r2SCAN meta-GGA predicts that intermetallic ScMgCu$_{10}$ in #47 has a unit-cell volume of 163.4 Å³ and a number of formula units Z of 1.
DFT (PBEsol) gives TiNbMo2 in C2/m a cell volume (8 atoms) of 126.8 Å³.
r2SCAN+rVV10 gives ZnYFrPo$_3$ in #63 a unit cell volume (24 atoms) of 925.4 Å³ and a volume per atom of 38.56 Å³.
r2SCAN meta-GGA predicts that Cd$_4$MgS$_2$Se$_3$ in #160 has a cell volume (hexagonal axes) of 806.5 Å³ and a number of formula units Z of 3.